Simulation summary

We ran HSE06 with spin–orbit coupling on electrons in Ba4Nb2TeO12 (R3m) and found that its Seebeck coefficient at 600 K (doping 1e+18 per cm³) is -736 μV/K, its Seebeck coefficient at 600 K (doping 1e+19 per cm³) is -538 μV/K, its Seebeck coefficient at 600 K (doping 1e+20 per cm³) is -344 μV/K and its Seebeck coefficient at 600 K (doping 1e+21 per cm³) is -171 μV/K.

We ran HSE06 with spin–orbit coupling on n-type carriers in B₃H₄Na₃O₈ (Cc) and found that its Seebeck coefficient at 600 K (doping 1e+18 per cm³) is -507 μV/K, its Seebeck coefficient at 600 K (doping 1e+19 per cm³) is -311 μV/K and its Seebeck coefficient at 600 K (doping 1e+20 per cm³) is -134 μV/K.

We ran HSE06 with spin–orbit coupling on n-type carriers in Nb₃O₂₄P₆Sc (R3) (remark: The electrons are so heavy that they may hop rather than move in bands, which the calculation assumes) and found that its Seebeck coefficient at 600 K (doping 1e+18 per cm³) is -772 μV/K, its Seebeck coefficient at 600 K (doping 1e+19 per cm³) is -573 μV/K, its Seebeck coefficient at 600 K (doping 1e+20 per cm³) is -374 μV/K and its Seebeck coefficient at 600 K (doping 1e+21 per cm³) is -173 μV/K.

When p-type conduction in Al₃Ca₃O₁₄SbSi₂ (P321) is calculated with HSE06 with spin–orbit coupling (remark: The holes are so heavy that they may hop rather than move in bands, which the calculation assumes), the Seebeck coefficient at 600 K (doping 1e+18 per cm³) is 835 μV/K, the Seebeck coefficient at 600 K (doping 1e+19 per cm³) is 637 μV/K, the Seebeck coefficient at 600 K (doping 1e+20 per cm³) is 439 μV/K and the Seebeck coefficient at 600 K (doping 1e+21 per cm³) is 242 μV/K.

We ran HSE06 with spin–orbit coupling on p-type conduction in scheelite-type LuO₄V (I4₁/a) and found that its Seebeck coefficient at 600 K (doping 1e+18 per cm³) is 815 μV/K, its Seebeck coefficient at 600 K (doping 1e+19 per cm³) is 617 μV/K, its Seebeck coefficient at 600 K (doping 1e+20 per cm³) is 419 μV/K and its Seebeck coefficient at 600 K (doping 1e+21 per cm³) is 226 μV/K.

We ran HSE06 with spin–orbit coupling on p-type conduction in Li₂O₄Te (P4₁22) (remark: The holes are so heavy that they may hop rather than move in bands, which the calculation assumes) and found that its Seebeck coefficient at 600 K (doping 1e+18 per cm³) is 847 μV/K, its Seebeck coefficient at 600 K (doping 1e+19 per cm³) is 649 μV/K, its Seebeck coefficient at 600 K (doping 1e+20 per cm³) is 451 μV/K and its Seebeck coefficient at 600 K (doping 1e+21 per cm³) is 256 μV/K.

When p-type conduction in CaO₈P₂Ti (C2/m) is calculated with HSE06 with spin–orbit coupling, the Seebeck coefficient at 600 K (doping 1e+18 per cm³) is 780 μV/K, the Seebeck coefficient at 600 K (doping 1e+19 per cm³) is 581 μV/K, the Seebeck coefficient at 600 K (doping 1e+20 per cm³) is 383 μV/K and the Seebeck coefficient at 600 K (doping 1e+21 per cm³) is 184 μV/K.

We ran r²SCAN with spin–orbit coupling on p-type conduction in Br₃CsYb (Pm-3m) (remark: The undoped crystal's own electrons and holes change the coefficient by 10 μV/K or more up to 10¹⁸ per cm³ at 300 K, up to 10²⁰ at 600 K and up to 10²¹ at 900 K, and the second set's often at heavier doping and lower temperature too. Those values, of which some even have their sign reversed, hang on the gap, and on giving electrons and holes the same relaxation time. r2SCAN usually makes a gap too narrow. HSE06 gives these bands a gap of 2.36 eV; The holes are so heavy that they may hop rather than move in bands, which the calculation assumes) and found that its Seebeck coefficient at 600 K (doping 1e+18 per cm³) is -315 μV/K, its Seebeck coefficient at 600 K (doping 1e+19 per cm³) is -357 μV/K, its Seebeck coefficient at 600 K (doping 1e+20 per cm³) is 61 μV/K and its Seebeck coefficient at 600 K (doping 1e+21 per cm³) is 292 μV/K.

We ran r²SCAN with spin–orbit coupling on n-type carriers in hexagonal Al₂CaO₄ and found that its Seebeck coefficient at 600 K (doping 1e+18 per cm³) is -480 μV/K, its Seebeck coefficient at 600 K (doping 1e+19 per cm³) is -285 μV/K and its Seebeck coefficient at 600 K (doping 1e+20 per cm³) is -114 μV/K.

When p-type conduction in AlGaInSb₃ (Imm2) is calculated with HSE06 with spin–orbit coupling, the Seebeck coefficient at 600 K (doping 1e+18 per cm³) is 496 μV/K, the Seebeck coefficient at 600 K (doping 1e+19 per cm³) is 305 μV/K and the Seebeck coefficient at 600 K (doping 1e+20 per cm³) is 139 μV/K.

We ran r²SCAN with spin–orbit coupling on p-type conduction in Bi₂Ge₃Te₆ (R3m) (remark: The undoped crystal's own electrons and holes change the coefficient by 10 μV/K or more up to 10²⁰ per cm³ at 300 K, up to 10²⁰ at 600 K and up to 10²⁰ at 900 K, and the second set's often at heavier doping and lower temperature too. Those values, of which some even have their sign reversed, hang on the overlap, and on giving electrons and holes the same relaxation time. r2SCAN can close a real gap. HSE06 gives these bands no gap) and found that its Seebeck coefficient at 600 K (doping 1e+18 per cm³) is -18 μV/K, its Seebeck coefficient at 600 K (doping 1e+20 per cm³) is 14 μV/K and its Seebeck coefficient at 600 K (doping 1e+21 per cm³) is 26 μV/K.

When electrons in Zn5Te4Se (P3m1) is calculated with r²SCAN with spin–orbit coupling (remark: The undoped crystal's own electrons and holes change the coefficient by 10 μV/K or more up to 10¹⁸ per cm³ at 900 K, and the second set's often at heavier doping and lower temperature too. Those values hang on the gap, and on giving electrons and holes the same relaxation time. r2SCAN usually makes a gap too narrow. HSE06 gives these bands a gap of 1.22 eV), the Seebeck coefficient at 600 K (doping 1e+18 per cm³) is -363 μV/K, the Seebeck coefficient at 600 K (doping 1e+19 per cm³) is -172 μV/K and the Seebeck coefficient at 600 K (doping 1e+20 per cm³) is -40 μV/K.